DFT results

LaSiO3F (P-62c) by r²SCAN => 50 K vibrational entropy 8.4 J/(mol K), 100 K vibrational entropy 30.6 J/(mol K), 200 K vibrational entropy 77.4 J/(mol K), 298 K vibrational entropy 116.4 J/(mol K), 600 K vibrational entropy 202.2 J/(mol K), 1000 K vibrational entropy 273.6 J/(mol K)
Fe3TeO8 (P2) by r²SCAN+U => 50 K vibrational entropy 6 J/(mol K), 100 K vibrational entropy 35 J/(mol K), 200 K vibrational entropy 118 J/(mol K), 298 K vibrational entropy 197 J/(mol K), 600 K vibrational entropy 374 J/(mol K), 1000 K vibrational entropy 520 J/(mol K)
barium orthogermanate (Ba2GeO4) (P21/m) by r²SCAN => 50 K vibrational entropy 28.0 J/(mol K), 100 K vibrational entropy 72.1 J/(mol K), 200 K vibrational entropy 144.2 J/(mol K), 298 K vibrational entropy 197.4 J/(mol K), 600 K vibrational entropy 305.9 J/(mol K), 1000 K vibrational entropy 391.3 J/(mol K)
BaSrMgSbAs (Cmc21) by r²SCAN+rVV10 => 50 K vibrational entropy 30.0 J/(mol K), 100 K vibrational entropy 82.5 J/(mol K), 200 K vibrational entropy 156.0 J/(mol K), 298 K vibrational entropy 203.0 J/(mol K), 600 K vibrational entropy 288.5 J/(mol K), 1000 K vibrational entropy 352.0 J/(mol K)
LiZnAsO4·H2O (Pna21) by r²SCAN => 50 K vibrational entropy 18 J/(mol K), 100 K vibrational entropy 55 J/(mol K), 200 K vibrational entropy 124 J/(mol K), 298 K vibrational entropy 182 J/(mol K), 600 K vibrational entropy 313 J/(mol K), 1000 K vibrational entropy 424 J/(mol K)
Ce2Ac2O7 (Fd-3m) by r²SCAN => 50 K vibrational entropy 26 J/(mol K), 100 K vibrational entropy 86 J/(mol K), 200 K vibrational entropy 199 J/(mol K), 298 K vibrational entropy 287 J/(mol K), 600 K vibrational entropy 463 J/(mol K), 1000 K vibrational entropy 601 J/(mol K)
NdCrOS2 (C2/m) by r²SCAN => 50 K vibrational entropy 7.5 J/(mol K), 100 K vibrational entropy 30.0 J/(mol K), 200 K vibrational entropy 80.5 J/(mol K), 298 K vibrational entropy 120.5 J/(mol K), 600 K vibrational entropy 201.0 J/(mol K), 1000 K vibrational entropy 263.0 J/(mol K)
tungsten oxytetrabromide (WOBr4) (I4) by r²SCAN+rVV10 => 50 K vibrational entropy 41.4 J/(mol K), 100 K vibrational entropy 96.0 J/(mol K), 200 K vibrational entropy 174.0 J/(mol K), 298 K vibrational entropy 226.2 J/(mol K), 600 K vibrational entropy 325.2 J/(mol K), 1000 K vibrational entropy 400.2 J/(mol K)
ordered SrTe0.5Se0.5 (R-3m) by r²SCAN+rVV10 => 50 K vibrational entropy 12.6 J/(mol K), 100 K vibrational entropy 35.6 J/(mol K), 200 K vibrational entropy 66.4 J/(mol K), 298 K vibrational entropy 85.6 J/(mol K), 600 K vibrational entropy 120.0 J/(mol K), 1000 K vibrational entropy 145.4 J/(mol K)
Hf3GeN2 (P63/mmc) by r²SCAN => 50 K vibrational entropy 15.6 J/(mol K), 100 K vibrational entropy 54.0 J/(mol K), 200 K vibrational entropy 117.6 J/(mol K), 298 K vibrational entropy 165.0 J/(mol K), 600 K vibrational entropy 260.4 J/(mol K), 1000 K vibrational entropy 334.2 J/(mol K)
orthorhombic yttrium molybdate (Y2Mo3O12) (Pbcn) by r²SCAN => 50 K vibrational entropy 60 J/(mol K), 100 K vibrational entropy 148 J/(mol K), 200 K vibrational entropy 303 J/(mol K), 298 K vibrational entropy 420 J/(mol K), 600 K vibrational entropy 668 J/(mol K), 1000 K vibrational entropy 872 J/(mol K)
Cs3SbS4 (Pnma) by r²SCAN+rVV10 => 50 K vibrational entropy 80.0 J/(mol K), 100 K vibrational entropy 165.6 J/(mol K), 200 K vibrational entropy 278.4 J/(mol K), 298 K vibrational entropy 351.2 J/(mol K), 600 K vibrational entropy 486.4 J/(mol K), 1000 K vibrational entropy 587.2 J/(mol K)
MnNbF6 (P-1) by r²SCAN+U => 50 K vibrational entropy 24.0 J/(mol K), 100 K vibrational entropy 72.8 J/(mol K), 200 K vibrational entropy 158.4 J/(mol K), 298 K vibrational entropy 222.4 J/(mol K), 600 K vibrational entropy 350.4 J/(mol K), 1000 K vibrational entropy 449.6 J/(mol K)
CaLa2ZrO6 (R3) by r²SCAN => 50 K vibrational entropy 18 J/(mol K), 100 K vibrational entropy 61 J/(mol K), 200 K vibrational entropy 153 J/(mol K), 298 K vibrational entropy 229 J/(mol K), 600 K vibrational entropy 386 J/(mol K), 1000 K vibrational entropy 509 J/(mol K)
SrBiO3 (R3) by r²SCAN => 50 K vibrational entropy 14.5 J/(mol K), 100 K vibrational entropy 42.5 J/(mol K), 200 K vibrational entropy 94.0 J/(mol K), 298 K vibrational entropy 133.5 J/(mol K), 600 K vibrational entropy 213.5 J/(mol K), 1000 K vibrational entropy 275.5 J/(mol K)
La2ZnVO6 (P21/c) by r²SCAN+U => 50 K vibrational entropy 16 J/(mol K), 100 K vibrational entropy 60 J/(mol K), 200 K vibrational entropy 151 J/(mol K), 298 K vibrational entropy 225 J/(mol K), 600 K vibrational entropy 381 J/(mol K), 1000 K vibrational entropy 504 J/(mol K)
RbVSe2 (Fddd) by r²SCAN+rVV10 => 50 K vibrational entropy 34.4 J/(mol K), 100 K vibrational entropy 75.6 J/(mol K), 200 K vibrational entropy 131.6 J/(mol K), 298 K vibrational entropy 168.0 J/(mol K), 600 K vibrational entropy 235.6 J/(mol K), 1000 K vibrational entropy 286.4 J/(mol K)
Na2Li2B2O5 (Cmcm) by r²SCAN => 50 K vibrational entropy 9 J/(mol K), 100 K vibrational entropy 41 J/(mol K), 200 K vibrational entropy 113 J/(mol K), 298 K vibrational entropy 177 J/(mol K), 600 K vibrational entropy 323 J/(mol K), 1000 K vibrational entropy 450 J/(mol K)
Zr3SiO8 (I-42m) by r²SCAN => 50 K vibrational entropy 8 J/(mol K), 100 K vibrational entropy 38 J/(mol K), 200 K vibrational entropy 116 J/(mol K), 298 K vibrational entropy 191 J/(mol K), 600 K vibrational entropy 361 J/(mol K), 1000 K vibrational entropy 505 J/(mol K)
ordered Mg0.5Cd0.5Te (Pmc21) by r²SCAN+rVV10 => 50 K vibrational entropy 17.6 J/(mol K), 100 K vibrational entropy 38.2 J/(mol K), 200 K vibrational entropy 67.0 J/(mol K), 298 K vibrational entropy 85.6 J/(mol K), 600 K vibrational entropy 119.6 J/(mol K), 1000 K vibrational entropy 145.0 J/(mol K)
Mg2MoO4(SeO3) (P21) by r²SCAN => 50 K vibrational entropy 18 J/(mol K), 100 K vibrational entropy 59 J/(mol K), 200 K vibrational entropy 145 J/(mol K), 298 K vibrational entropy 218 J/(mol K), 600 K vibrational entropy 377 J/(mol K), 1000 K vibrational entropy 509 J/(mol K)
La2O2(O2) (Immm) by r²SCAN => 50 K vibrational entropy 10.8 J/(mol K), 100 K vibrational entropy 40.2 J/(mol K), 200 K vibrational entropy 100.8 J/(mol K), 298 K vibrational entropy 147.6 J/(mol K), 600 K vibrational entropy 242.4 J/(mol K), 1000 K vibrational entropy 316.2 J/(mol K)
Mn2FeNbO6 (R3) by r²SCAN+U => 50 K vibrational entropy 9 J/(mol K), 100 K vibrational entropy 44 J/(mol K), 200 K vibrational entropy 127 J/(mol K), 298 K vibrational entropy 199 J/(mol K), 600 K vibrational entropy 352 J/(mol K), 1000 K vibrational entropy 475 J/(mol K)
rhodium(III) bromide (RhBr3) (C2/m) by r²SCAN+rVV10 => 50 K vibrational entropy 20.4 J/(mol K), 100 K vibrational entropy 55.6 J/(mol K), 200 K vibrational entropy 110.4 J/(mol K), 298 K vibrational entropy 147.2 J/(mol K), 600 K vibrational entropy 214.8 J/(mol K), 1000 K vibrational entropy 265.6 J/(mol K)
Rb2PdI2Br4 (I4/mmm) by r²SCAN+rVV10 => 50 K vibrational entropy 119.7 J/(mol K), 100 K vibrational entropy 236.7 J/(mol K), 200 K vibrational entropy 378.0 J/(mol K), 298 K vibrational entropy 464.4 J/(mol K), 600 K vibrational entropy 619.2 J/(mol K), 1000 K vibrational entropy 733.5 J/(mol K)
Ca3Ag2Al7 (R-3m) by r²SCAN => 50 K vibrational entropy 29 J/(mol K), 100 K vibrational entropy 108 J/(mol K), 200 K vibrational entropy 258 J/(mol K), 298 K vibrational entropy 364 J/(mol K), 600 K vibrational entropy 565 J/(mol K), 1000 K vibrational entropy 716 J/(mol K)
LiSO3F (C2/m) by r²SCAN+rVV10 => 50 K vibrational entropy 15.6 J/(mol K), 100 K vibrational entropy 40.8 J/(mol K), 200 K vibrational entropy 82.8 J/(mol K), 298 K vibrational entropy 117.6 J/(mol K), 600 K vibrational entropy 197.4 J/(mol K), 1000 K vibrational entropy 266.4 J/(mol K)
Cu2InGaTe2Se2 (C2) by r²SCAN+rVV10 => 50 K vibrational entropy 51.2 J/(mol K), 100 K vibrational entropy 128.8 J/(mol K), 200 K vibrational entropy 244.0 J/(mol K), 298 K vibrational entropy 318.4 J/(mol K), 600 K vibrational entropy 455.2 J/(mol K), 1000 K vibrational entropy 556.8 J/(mol K)
DyMoB4 (Pbam) by r²SCAN => 50 K vibrational entropy 3.6 J/(mol K), 100 K vibrational entropy 17.4 J/(mol K), 200 K vibrational entropy 51.0 J/(mol K), 298 K vibrational entropy 84.6 J/(mol K), 600 K vibrational entropy 166.2 J/(mol K), 1000 K vibrational entropy 237.0 J/(mol K)
AgIrCl6 (C2) by r²SCAN+rVV10 => 50 K vibrational entropy 45.6 J/(mol K), 100 K vibrational entropy 108.0 J/(mol K), 200 K vibrational entropy 210.4 J/(mol K), 298 K vibrational entropy 281.6 J/(mol K), 600 K vibrational entropy 415.2 J/(mol K), 1000 K vibrational entropy 516.0 J/(mol K)
InCrO4 (Cmcm) by r²SCAN+U => 50 K vibrational entropy 8.4 J/(mol K), 100 K vibrational entropy 30.6 J/(mol K), 200 K vibrational entropy 78.6 J/(mol K), 298 K vibrational entropy 118.8 J/(mol K), 600 K vibrational entropy 206.4 J/(mol K), 1000 K vibrational entropy 278.4 J/(mol K)
BaC2O2N2 (R-3c) by r²SCAN => 50 K vibrational entropy 15.4 J/(mol K), 100 K vibrational entropy 42.0 J/(mol K), 200 K vibrational entropy 86.1 J/(mol K), 298 K vibrational entropy 121.1 J/(mol K), 600 K vibrational entropy 203.7 J/(mol K), 1000 K vibrational entropy 279.3 J/(mol K)